Simulation summary

With r2SCAN, we obtain for Ca5Cd3 (P4/mmm, #123) a Ca 3d contribution to N(E_F) in states per eV per Ca atom of 0.74 and a Cd 4d contribution to N(E_F) in states per eV per Cd atom of 0.008. With r2SCAN, we obtain for the (100) surface of CuHg2BS4 (I-4) (ending in S over S) an outward relaxation of surface S atoms relative to the slab center of 0.85 angstrom. Calculations on Pm-3m CsBr(110) deposited on P63/mmc MoTe2(0001), coincidence cell 2 with r²SCAN+rVV10 with HSE06 band edges yield a valence band step from the substrate to the film of -1.37 eV and a conduction band step from the substrate to the film of 2.99 eV. Calculations on InAlTe2 (I4/mcm, #140) with HSE06 yield a calculated smallest direct gap of 0.26 eV, a calculated electronic band gap E_g with SOC included of 0.18 eV and a calculated minimum direct band gap with spin-orbit coupling of 0.26 eV.